Simulation summary

Crystal, Symmetry, System, Theory, Remark, Defect formation energy at mid-gap [eV]
BaCu2Se2, Pnma, "As on Se's site, site 4c at 0.48 0.25 0.83, in the growth that favours it most", r2SCAN with HSE06 band edges, further charges may be stable, 0.66
24R-SiC, R3m, "C vacancy, site 3a at 0 0 0.24, in the growth that favours it most", r2SCAN with HSE06 band edges, -, 3.42
IrV₃O₉, C2/c, "N-for-O substitution, site 8f at 0.1 0.39 0.91, in the growth that favours it most", r2SCAN with HSE06 band edges, -, 3.30
Rb₂Zn₂AsP, P6̄m2, "Cr-for-Zn substitution, site 1c at 1/3 2/3 0, in the growth that favours it most", r2SCAN+rVV10 with HSE06 band edges, further charges may be stable, 0.92
Bi₁₀Mo₃O₂₄, C2, "interstitial H atom, in the growth that favours it most", r2SCAN with HSE06 band edges, -, 0.02
Sr₂Sc₂(B₂O₅)(BO₃)₂, P1̄, "La-for-Sr substitution, in the growth that favours it most", r2SCAN with HSE06 band edges, further charges may be stable, -0.21
wurtzite-stannite Cu₂ZnSiSe₄, -, "Zn on the Si site, in the growth that favours it most", r2SCAN with HSE06 band edges, further charges may be stable, 0.90
Mg2OSe, Pmmn, "F on Se's site, in the growth that favours it most", r2SCAN with HSE06 band edges, -, 0.58